According to Boltzmann equation in PBEsol, hexagonal Li2O2 (space group P63/mmc) (temperature: 300) has an average lattice thermal conductivity at 300 K from the Boltzmann transport equation (PBEsol) of 5.69 W m-1 K-1, a lowest directional κL at 300 K from the PBEsol phonon Boltzmann transport equation of 4.78 W m-1 K-1, a κL,max/κL,min at 300 K from the PBEsol phonon BTE of 1.29, an average fractional linewidth Γ/ω at T = 300 K from the phonon BTE with PBEsol force constants of 4.8 % and a relative contribution of phonon coherences to the lattice thermal conductivity at 300 K (BTE, PBEsol) of 10 %. According to Boltzmann equation in PBEsol, NaTa(BO3)2 (space group R-3) (temperature: 300) has an average lattice thermal conductivity at 300 K from the Boltzmann transport equation (PBEsol) of 5.16 W m-1 K-1, a lowest directional κL at 300 K from the PBEsol phonon Boltzmann transport equation of 1.66 W m-1 K-1, a κL,max/κL,min at 300 K from the PBEsol phonon BTE of 4.16, an average fractional linewidth Γ/ω at T = 300 K from the phonon BTE with PBEsol force constants of 2.7 % and a relative contribution of phonon coherences to the lattice thermal conductivity at 300 K (BTE, PBEsol) of 5 %. At the Boltzmann equation in PBEsol level, YAgSe2 (space group P3m1) shows an average lattice thermal conductivity at 300 K from the Boltzmann transport equation (PBEsol) of 1.02 W m-1 K-1. At the Boltzmann equation in PBEsol level, half-Heusler LiMgSb (temperature: 300, grain: 50) shows an average lattice thermal conductivity at 300 K from the Boltzmann transport equation (PBEsol) of 9.35 W m-1 K-1 and a directionally averaged κL at 300 K for 50 nm grains from the PBEsol phonon BTE of 3.50 W m-1 K-1.